First-principles data

rev-vdW-DF2 predicts that monoclinic Ge$_{2}$SeTe [No. 11] has a unit-cell volume of 204.8 Å³ and a number of formula units Z of 2.
vdW-DF3-opt1 gives SnSiGe2 [C2/m] a cell volume V of 393.6 Å³ and a number of formula units Z of 4.
HSEsol gives rhombohedral InOCl (indium oxychloride) [No. 166] a conventional cell volume (hexagonal axes, Z = 6) of 322.0 Å³.
MACE-MPA-0 (machine-learned potential) gives cubic GaNiPtRu [No. 216] a volume of the conventional unit cell of 223.1 Å³, a number of formula units Z of 4 and a volume per atom of 13.94 Å³.
r2SCAN predicts that Ti9Ge7 [I-42m] has a unit cell volume (Z = 2) of 505.6 Å³.
PBEsol predicts that orthorhombic HfNi$_{5}$ [No. 65] has a cell volume (12 atoms) of 141.3 Å³ and a volume per atom of 11.78 Å³.
BEEF-vdW predicts that trigonal CSe$_{2}$ (carbon diselenide) [No. 164] has a unit cell volume of 53.29 Å³ and a number of atoms in the cell of 3.
PBE gives Si2GeO6 [C222] a unit cell volume (Z = 2) of 268.2 Å³.
PBE predicts that monoclinic As$_{5}$Co$_{3}$NiSb$_{3}$ [No. 6] has a unit cell volume of 213.4 Å³ and a number of atoms in the cell of 12.
r2SCAN gives CsPbSbBr6 [P312] a cell volume of 398.9 Å³ and a number of atoms in the cell of 9.
PBEsol gives trigonal CsF$_{6}$HgNa [No. 149] a conventional cell volume (Z = 1) of 187.9 Å³ and a volume per atom of 20.88 Å³.
PBEsol predicts that orthorhombic Mg$_{2}$O$_{3}$Zn [No. 36] has a unit cell volume of 284.6 Å³ and a number of atoms in the cell of 24.
PET-OMat-S (machine-learned potential) predicts that orthorhombic CaNiPd [No. 74] has a cell volume (Z = 4) of 207.8 Å³ and a volume per atom of 17.32 Å³.
PET-OMat (a learned potential that was trained on PBE), at its own relaxed structure and not DFT's gives beta-sodium disulfide a unit-cell volume (8 atoms) of 180.8 Å³.
PBEsol gives rhombohedral MgSnO$_{3}$ (magnesium metastannate) [No. 155] a cell volume V (hexagonal axes) of 339.4 Å³ and a number of formula units Z of 6.
r2SCAN gives Bi2O3 [Cm] a unit cell volume of 632.8 Å³ and a number of formula units Z of 8.